{"compound": "Pt2ZrTiS4Se4", "space_group": "C2/m", "method": "r²SCAN+D3(BJ)", "mean electron effective mass [m_e]": 0.48}
{"compound": "monoclinic SrMgP3O2N5", "space_group": "No. 14", "method": "DFT-r2SCAN", "electron mass (at 2° from the normal to the ab plane) [m_e]": 1.1, "electron mass (across that direction) [m_e]": 0.59}
{"compound": "Ta2NbCN2", "space_group": "P3m1", "system": "Mo substituting for Nb, 1 in 4", "method": "MS0", "remark": "doubtful: it includes the strain energy of another functional's geometry", "substitution energy [eV]": 0.5}
{"compound": "orthorhombic calcium indate (CaIn2O4)", "space_group": "No. 63", "system": "at 300 kelvin", "method": "DFT-r2SCAN", "lattice thermal conductivity within one 100 nm grain (a) [W/(m K)]": 7.0, "lattice thermal conductivity within one 100 nm grain (b) [W/(m K)]": 4.1, "lattice thermal conductivity within one 100 nm grain (c) [W/(m K)]": 3.9}
{"compound": "monoclinic CsSnH", "space_group": "No. 11", "method": "r²SCAN+rVV10", "mean Bader basin volume (Cs) [Å³]": 43.1, "mean Bader basin volume (Sn) [Å³]": 43.8, "mean Bader basin volume (H) [Å³]": 11.3}
{"compound": "hexagonal BaAg2", "space_group": "No. 191", "system": "V_Ag× center, Ag-rich", "method": "DFT-r2SCAN", "formation energy [eV]": 0.7}
{"compound": "orthorhombic SrCaSi", "space_group": "No. 62", "method": "the RPA on formation and cohesion (on r²SCAN's orbitals)", "cohesive energy by the RPA [eV per atom]": 3.02, "formation energy by the RPA [eV per atom]": -0.50}
{"compound": "Ba2HfSe4", "space_group": "I4/mmm", "method": "r²SCAN+rVV10 and r²SCAN", "strongest infrared line [cm-1]": 242, "strongest infrared line's intensity [km/mol]": 1052, "total infrared intensity [km/mol]": 2957, "highest polar longitudinal frequency [cm-1]": 283}
{"compound": "HfSe1.875S1.125", "space_group": "No. 11", "system": "configurationally random alloy", "method": "DFT-HSE06", "calculated band gap with spin-orbit coupling [eV]": 1.35, "calculated least direct gap [eV]": 1.61, "calculated gap bowing [eV]": 0.35}
{"compound": "tetragonal BaCu2As2", "space_group": "No. 123", "method": "DFT-r2SCAN", "mean Bader charge (Ba) [e]": 1.30, "mean Bader charge (Cu) [e]": 0.17, "mean Bader charge (As) [e]": -0.82}
{"compound": "monoclinic LuWO4", "space_group": "No. 13", "system": "+2.4% (010) biaxial strain", "method": "DFT-HSE06", "density of states within about 0.4 eV of the Fermi level [states/eV per atom]": 0.227, "energy relative to the unstrained cell [meV/atom]": 11.46, "mean in-plane stress, positive in tension [GPa]": 6.353}
{"compound": "tetragonal Y3MgPt12", "space_group": "No. 123", "method": "DFT-r2SCAN", "plasma frequency [eV]": 4.17, "rms Fermi velocity [×10⁵ m/s]": 3.76, "resistivity times mean free path [×10⁻¹⁶ Ω m²]": 11.9, "lowest plasma frequency [eV]": 3.15, "highest plasma frequency [eV]": 4.59, "resistivity times mean free path along best axis [×10⁻¹⁶ Ω m²]": 10.1}
{"compound": "monoclinic HgC4N2H4Br2", "space_group": "No. 12", "method": "r²SCAN and r²SCAN+rVV10", "static dielectric constant": 7}
{"compound": "Al0.75Mo0.25P", "space_group": "F-43m", "system": "random alloy", "method": "DFT-r2SCAN", "mixing energy [meV/atom]": 85.4, "interaction parameter [eV per shared site]": 0.911, "density [g/cm³]": 3.05, "volume above Vegard's law [%]": 0.0}
{"compound": "Pd6GaSe2", "space_group": "I4mm", "method": "DFT-r2SCAN", "bulk modulus [GPa]": 117}
{"compound": "ThCo2Si2", "space_group": "I4/mmm", "method": "DFT-r2SCAN", "plasma frequency [eV]": 4.28, "rms Fermi velocity [×10⁵ m/s]": 4.55, "resistivity times mean free path [×10⁻¹⁶ Ω m²]": 13.1, "lowest plasma frequency [eV]": 3.78, "highest plasma frequency [eV]": 5.13, "resistivity times mean free path along best axis [×10⁻¹⁶ Ω m²]": 9.78}